First-principles data

crystal	symmetry	method	birefringence Δn calculated with HSE06	refractive index n (HSE06)
pyrochlore La₂Hf₂O₇	No. 227	HSE06, on the structure from r2SCAN, of the electrons alone, at long wavelengths	0.000	2.013